Crystal, Symmetry, Method, Remark, Result
Bi3Sb3Se4S2, P3m1, rev-vdW-DF2, -, unit cell volume 336.4 Å³; number of formula units Z 1
monoclinic Zr2Ti3N5, C2/m, DFT (PBEsol), -, volume of the unit cell 207.6 Å³; number of formula units Z 2; volume per atom 10.38 Å³
tetragonal Ru2Rh4InGa5, I4/mmm, HISS, -, cell volume V 329.3 Å³; number of formula units Z 2
tetragonal La2CuThO6, P4/mmm, r2SCAN meta-GGA, -, conventional cell volume (10 atoms) 144.4 Å³
orthorhombic La3Pd4Zn4, Immm, SevenNet-0 (machine-learned potential), -, unit cell volume 458.6 Å³; number of atoms in the cell 22
TaCo3, I4/mmm, r2SCAN meta-GGA, doubtful, conventional cell volume 96.88 Å³; number of formula units Z 2; volume per atom 12.11 Å³
AsSI, P-1, rVV10, -, unit cell volume (6 atoms) 178.0 Å³; volume per atom 29.66 Å³
trigonal KLuZn2Ge2, P-3m1, r2SCAN meta-GGA, -, unit cell volume (Z = 1) 138.4 Å³; volume per atom 23.06 Å³
tetragonal Bi2ScInO, P4/mmm, OFR2, -, cell volume V 115.0 Å³; number of formula units Z 1
trigonal Hg3Zn3Se3Te2S, P31m, PBE+D3(BJ), -, cell volume 330.3 Å³; number of formula units Z 1
BaZnOS, Cmcm, AM05, -, cell volume V (16 atoms) 308.9 Å³; volume per atom 19.31 Å³
Y3Rh2Cu, P-3m1, r2SCAN meta-GGA, -, unit cell volume (12 atoms) 242.4 Å³; volume per atom 20.20 Å³
cubic W, Im-3m, EAM (force field), -, cell volume 31.70 Å³; number of atoms in the cell 2
NbTe3Br6, P-1, r2SCAN+rVV10, -, unit-cell volume (20 atoms) 638.4 Å³
SrMgCdH6, P312, PET-OMat-S+D3(BJ) (machine-learned potential), -, unit cell volume 118.9 Å³; number of formula units Z 1; volume per atom 13.21 Å³
orthorhombic Th2ZrO6, Immm, r2SCAN meta-GGA, -, volume of the unit cell (Z = 2) 241.4 Å³